According to r2SCAN with HSE06 band edges, the Ge self-interstitial in lithium niobate-type ZnGeO₃ has a unpaired electrons (charge +4) of 0.00, a unpaired electrons (charge +3) of 1, a unpaired electrons (charge +2) of 0.00, a unpaired electrons (charge +1) of 1 and a unpaired electrons (charge 0) of 0.00. At the r2SCAN with HSE06 band edges level, a Zn vacancy in monoclinic Zn₃O₉S₂ (P2₁/m, no. 11) (2e site (0.37, 0.25, 0.26)) (remark: further charges may be stable) shows a unpaired electrons (charge -1) of 1 and a unpaired electrons (charge -2) of 0.00. At the r2SCAN with HSE06 band edges level, Ta vacancy in Bi4Ta2O11 (P-1) (site 2i at 0.41 0.2 0.69) shows a unpaired electrons (charge +3) of 0.00, a unpaired electrons (charge +2) of 1, a unpaired electrons (charge +1) of 0.00, a unpaired electrons (charge -1) of 2 and a unpaired electrons (charge -5) of 0.00. According to r2SCAN with HSE06 band edges, a Fe substitutional on Zr in monoclinic ordered Zr₀.₅Ti₀.₅O₂ (P2/c, no. 13) (remark: further charges may be stable) has a unpaired electrons (charge +4) of 4, a unpaired electrons (charge +3) of 3, a unpaired electrons (charge +1) of 3, a unpaired electrons (charge 0) of 4, a unpaired electrons (charge -1) of 5 and a unpaired electrons (charge -2) of 4. According to r2SCAN with HSE06 band edges, a Mn substitutional on Zn in stannite ZnCu₂GeS₄ (I4̄2m, no. 121) has a unpaired electrons (charge 0) of 5. According to r2SCAN with HSE06 band edges, a F substitutional on O in monoclinic V₂SnSrO₈ (C2/c, no. 15) (frac. coords [0.04, 0.28, 0.09], Wyckoff symbol 8f) has a unpaired electrons (charge +1) of 0.00 and a unpaired electrons (charge 0) of 1. According to r2SCAN with HSE06 band edges, an O vacancy in monoclinic ordered Mg₀.₈Zn₀.₂O (C2/m, no. 12) (on the 4i (0.4, 0, 0.1) site) (remark: further charges may be stable) has a unpaired electrons (charge +2) of 0.00, a unpaired electrons (charge +1) of 1 and a unpaired electrons (charge 0) of 0.00. At the r2SCAN with HSE06 band edges level, an O vacancy in orthorhombic Li₂Mg₂S₃O₁₂ (Pbcn, no. 60) (Wyckoff position 8d at (0.18, 0.17, 0.74)) (remark: further charges may be stable) shows a unpaired electrons (charge +2) of 0.00, a unpaired electrons (charge +1) of 1 and a unpaired electrons (charge 0) of 0.00. At the r2SCAN+rVV10 with HSE06 band edges level, Li on Mg's site in Rb2Mg5As4 (Cmcm) (site 4c at 0 0.01 0.25) (remark: further charges may be stable) shows a unpaired electrons (charge 0) of 1 and a unpaired electrons (charge -1) of 0.00. At the r2SCAN with HSE06 band edges level, Si on Al's site in MgAl2TiO6 (R3) (site 3a at 0 0 0.21) shows a unpaired electrons (charge +1) of 0.00 and a unpaired electrons (charge 0) of 1. According to r2SCAN with HSE06 band edges, a Zn vacancy in columbite-type V₂ZnO₆ (remark: further charges may be stable) has a unpaired electrons (charge +4) of 0.00, a unpaired electrons (charge +2) of 2 and a unpaired electrons (charge -2) of 0.00. At the r2SCAN with HSE06 band edges level, the N self-interstitial in α-SrCN₂ shows a unpaired electrons (charge +1) of 0.00, a unpaired electrons (charge 0) of 1, a unpaired electrons (charge -1) of 0.00, a unpaired electrons (charge -2) of 1 and a unpaired electrons (charge -3) of 0.00.